Computed values

When cubic double perovskite OsCaBa2O6 is calculated with PBEsol (remark: not the ground state), the magnetic moment is 1.71 μB/formula unit.
We ran r²SCAN+U on VF3 [C2/c, no. 15] and found that its magnetic moment is 2.0 μB/formula unit.
We ran r²SCAN+rVV10 on ZrCu2NaCl8 [P-1, no. 2] and found that its net magnetic moment per formula unit is 1.00 μB.
We ran r2SCAN on chalcopyrite BeGeAs2 and found that its magnetic moment is 0.00 μB per formula unit.
We ran r2SCAN on Hf2Lu3N5 [R-3m, no. 166] and found that its net magnetic moment is 0.00 μB/formula unit.
We ran r2SCAN on Zn2HfMg [P3m1, no. 156] (remark: the magnetic order is undecided) and found that its total magnetic moment is 0.8 μB per formula unit.
We ran r2SCAN on NbKSiO5 [Cm, no. 8] and found that its net moment is 0.00 μB/formula unit.
When AlNa3F6 [P21/c, no. 14] is calculated with r²SCAN+rVV10, the magnetic moment is 0.00 μB/formula unit.
When Fe3Ge [Pm-3m, no. 221] is calculated with TM, the net magnetic moment is 6.45 μB/formula unit.
When rock-salt VN is calculated with r²SCANh (remark: in its own antiferromagnetic order), the total spin moment per formula unit is 0.00 μB.
We ran r²SCAN+rVV10 on Ti3Te2 [I4/mmm] and found that its total spin moment is 0.00 μB/formula unit.
We ran r2SCAN on In2LaCa [I4/mmm, no. 139] and found that its net moment per formula unit is 0.00 μB.